* RbSrSb (space group P4/nmm): r2SCAN+rVV10 bulk modulus 17 GPa
* TaCo3Ga2 (space group P-3m1): PBEsol volume 12 Å³/atom
* La4Sb2AsS (space group P2/m): r2SCAN+rVV10 shear modulus 38.4 GPa, Young's modulus 96.6 GPa, Poisson ratio 0.26, density 6.07 g/cm³, hydrostatic bulk modulus 66.5 GPa, universal anisotropy index 1.3
* Ba3Pd2Ga3 (space group Cmcm): r²SCAN interband ε2 (3 eV) 7.7, interband ε2 (5 eV) 3.4
* C3H8N2O6Zn (space group P212121): r2SCAN+rVV10 energy above hull 173 meV/atom, cohesive energy 4.31 eV/atom, density 1.97 g/cm³
* Hf3TiO8 (space group P-1), holes: r2SCAN + spin-orbit coupling highest power factor over relaxation time (300 K) 14 ×10¹⁰ W/(m K² s), highest power factor over relaxation time (600 K) 25 ×10¹⁰ W/(m K² s), highest power factor over relaxation time (900 K) 33 ×10¹⁰ W/(m K² s)
* Au12Zn6Ge (space group R-3): r²SCAN quadrupole coupling size (Ge) 13.8 MHz, highest NQR line (Ge) 2.30 MHz
* Hg3In3As2PSe3 (space group Cm), +4.5% biaxial strain in the (010) plane: PBEsol lowest optical phonon at the zone centre (negative if imaginary) 28.87 cm⁻¹
* HoGa6 (space group P4/nbm): r²SCAN states at the Fermi level per eV per atom of its element (Ho 5d) 0.24, states at the Fermi level per eV per atom of its element (Ga 4s) 0.029, states at the Fermi level per eV per atom of its element (Ga 4p) 0.10
* sinoite (disilicon dinitride oxide), oxygen monovacancy next to an oxygen monovacancy: HSE06 (remark: v_O–v_O(+4) may not be converged) binding energy (positive if they attract) (Fermi level at the valence band's top) -1.82 eV
* ScPtZn (space group Cmcm): r2SCAN+rVV10 surface energy of the lowest termination of the easiest face 1.56 J/m², work function of the lowest termination of the easiest face 3.88 eV
* LaPt2Si2 (space group P21/c): r²SCAN resistivity times mean free path along worst axis 74.6 ×10⁻¹⁶ Ω m²
* K3SeO4F (space group P-43m), on the lattice of K3TeO4F: HSE06+BSE binding energy of the lowest direct exciton 2.892 eV, energy of the lowest bright exciton 4.652 eV, refractive index at 589 nm with excitons 1.581
* Ba2W3O10 (space group C2/m), (100) facet, half a plane of O termination above O: r2SCAN+U moment within spheres of topmost atoms (W) 0.27 μB
* InAlSeS2 (space group Cmc21): HSE06+D3 net moment 0.0 μB/atom
* Ba2Ca(BO3)2 (space group C2/m), nitrogen-for-oxygen substitution, site 8j at 0.02 0.28 0.27: r2SCAN with HSE06 band edges emission width at 300 K (electron capture at charge 0) 0.70 eV